Calculated properties

[GGA-PBEsol] Ta₄Mo₃(0001) surface (R-3m, rhombohedral), 13.1 Å thick film: work function = 3.81 eV